| compound | space group | functional | remark | result |
|---|---|---|---|---|
| CrS$_5$SeTa$_2$ | Cm | rVV10 | - | unit-cell volume (18 atoms) 356.7 Å³; volume per atom 19.82 Å³ |
| TaRu2In | Fm-3m | DFT-HSE06 | - | cell volume (16 atoms) 251.1 Å³ |
| Ag$_{12}$BiIn$_3$ | Im-3m | PET-OMAD-S (machine-learned potential) | - | volume of the unit cell 583.6 Å³; number of formula units Z 2; volume per atom 18.24 Å³ |
| HfPt$_4$ScSi$_2$ | Amm2 | DFT-r2SCAN | - | cell volume 254.1 Å³; number of formula units Z 2 |
| Al$_5$NiRh$_4$ | P4/mmm | DFT-PBEsol | - | unit cell volume 128.6 Å³; number of formula units Z 1 |
| Al$_2$Cu$_4$HfZn | P4/mmm | DFT-PBEsol | - | volume of the conventional unit cell 109.5 Å³; number of atoms in the cell 8; volume per atom 13.69 Å³ |
| HgLiMgSb | F-43m | SCAN+rVV10 | - | unit-cell volume (16 atoms) 334.6 Å³ |
| CmSI | R-3m | r2SCAN+rVV10 | - | unit cell volume (hexagonal axes, 18 atoms) 585.2 Å³; volume per atom 32.51 Å³ |
| Au$_3$Sn$_3$Sr | Pmmn | SevenNet-0 (machine-learned potential) | doubtful: it relaxed to a cell whose proportions differ from the given one's by over 8% | volume of the unit cell (Z = 2) 352.7 Å³; volume per atom 25.19 Å³ |
| Co$_2$F$_6$Zn | P4$_2$/mnm | r2SCAN+U | - | cell volume V (18 atoms) 209.5 Å³; volume per atom 11.64 Å³ |
| Hf$_2$Ir$_5$Mn | Amm2 | DFT-r2SCAN | - | unit cell volume (16 atoms) 247.8 Å³ |
| Gd$_2$O$_9$W$_2$ | P2$_1$/c | DFT-r2SCAN | - | volume of the unit cell 644.8 Å³; number of atoms in the cell 52; volume per atom 12.40 Å³ |
| BaF$_4$Mg | Cmc2$_1$ | DFT-r2SCAN | - | unit cell volume (24 atoms) 347.5 Å³ |
| STe$_5$Zr$_3$ | P3m1 | PBE+D3(BJ) | - | unit-cell volume 245.9 Å³; number of atoms in the cell 9; volume per atom 27.33 Å³ |
| Ca2PdVO5 | P-1 | PBE+U | - | conventional cell volume (Z = 2) 220.3 Å³ |
| Ga$_4$NSb$_3$ | Amm2 | DFT-PBE | - | unit cell volume 397.7 Å³; number of atoms in the cell 16 |
| Cl$_6$MnNa$_3$ | P2$_1$/c | r2SCAN+U | - | volume of the unit cell (Z = 2) 455.6 Å³ |
| Ba$_2$GaSe$_4$ | P2$_1$/c | PET-OMat-S (machine-learned potential) | - | unit cell volume (Z = 8) 1790 Å³ |
| BHO$_2$ | C2 | DFT-r2SCAN | - | unit cell volume (16 atoms) 115.2 Å³; volume per atom 7.200 Å³ |
| VNiP | Pnma | DFT-r2SCAN | - | cell volume 139.9 Å³; number of formula units Z 4 |
| NdB6 | Pm-3m | DFT-PBEsol | - | volume of the unit cell 69.54 Å³; number of formula units Z 1 |
| GaO$_{12}$Pu$_3$Rb$_2$ | C2/m | DFT-r2SCAN | - | unit cell volume 608.8 Å³; number of formula units Z 2; volume per atom 16.91 Å³ |
| BrCdHS | P6$_3$mc | r2SCAN+rVV10 | - | cell volume V (8 atoms) 172.6 Å³; volume per atom 21.58 Å³ |
| ordered Zr$_3$Se$_{0.5}$S$_{1.5}$ | Amm2 | r2SCAN+rVV10 | - | unit cell volume (20 atoms) 396.9 Å³; volume per atom 19.84 Å³ |